Li2IrPdN (space group P4/mmm) | r²SCAN | N(EF) 0.26 per eV per atom
Ba4SbTe2 (space group I41/amd) | r2SCAN+rVV10 | N(EF) 0.25 per eV per atom
NbRh4Ga5 (space group P4/mmm) | r²SCAN | N(EF) 0.30 per eV per atom
AgAuTe2 (space group C2/m) | r2SCAN+rVV10 | N(EF) 0.37 per eV per atom
Y12Fe3In2 (space group I4/mmm) | r²SCAN | N(EF) 0.44 per eV per atom
TiPtZn (space group P63/mmc) | r²SCAN | N(EF) 0.43 per eV per atom
La6In2Sb (space group P-62m) | r²SCAN | N(EF) 0.82 per eV per atom
SrLa2Au2 (space group P4/mbm) | r²SCAN | N(EF) 1.21 per eV per atom
Zr2NiRh (space group Amm2) | r²SCAN | N(EF) 0.76 per eV per atom
ordered LaSb0.5As0.25P0.25 (space group P2/m) | r2SCAN+rVV10 | N(EF) 0.060 per eV per atom
Sr2Ag4Zn3Al (space group P-4m2) | r²SCAN | N(EF) 0.43 per eV per atom
La2Al2Ge3 (space group C2/m) | r²SCAN | N(EF) 0.50 per eV per atom
Ir3Sn4 (space group R-3m) | r²SCAN | N(EF) 0.38 per eV per atom
MgZr2Pd3 (space group P-3m1) | r²SCAN | N(EF) 0.74 per eV per atom
MgPd5Te (space group P4/mmm) | r²SCAN | N(EF) 0.31 per eV per atom
Au2ZnAl6 (space group Immm) | r²SCAN | N(EF) 0.25 per eV per atom
MgRhIn5 (space group P4/mmm) | r²SCAN | N(EF) 0.38 per eV per atom
LiCm2IrO6 (space group P21/c) | r²SCAN | N(EF) 0.16 per eV per atom
Ti4PtC2 (space group Cmcm) | r²SCAN | N(EF) 0.45 per eV per atom
Zr2V2FeCo (space group Amm2) | r²SCAN | N(EF) 0.87 per eV per atom
Ti4CrFe3 (space group P4/mmm) | r²SCAN | N(EF) 0.50 per eV per atom
Li3Ag4Zn2 (space group P-3m1) | r²SCAN | N(EF) 0.30 per eV per atom
LiSmEu2O4 (space group Pnma) | r²SCAN | N(EF) 0.15 per eV per atom
ZrRhSi (space group P-62m) | r²SCAN | N(EF) 0.64 per eV per atom